First-principles data

Within r2SCAN meta-GGA, SiGe (space group P-3m1) (-1.5% biaxial strain in the (0001) plane) is found to have an energy relative to the unstrained structure of 6.926 meV/atom and an average in-plane stress (tensile positive) of -3.445 GPa.

HfPd8 (space group I4/mmm) was studied in AM05, where its ΔE_f equals -0.45 eV/atom.

Within HSE06 hybrid DFT, Rh2NiSb (space group I4/mmm) is found to have an atomic volume of 14.4 Å³/atom.

Within r2SCAN+rVV10, Pm-3m ScRh3(111)/P42/m La2Pd2O5(110) is found to have a shortest nearest-neighbour distance across the interface of 2.14 Å and an interfacial dipole of 3.55 eV.